crystal; space group; system; functional; remark; result; measured
face-centered cubic aluminium; -; -1.5% (001) biaxial strain; r2SCAN meta-GGA; doubtful: the k-mesh, or the interpolation on it, may be too coarse; ρ(300 K) 1.9 μΩ·cm; unstrained Al (Fm-3m): resistivity = 2.65 μΩ cm (293 K)
Na2PdCl5; C2/m, #12; -; r²SCAN+rVV10; -; volume 24.8 Å³/atom; -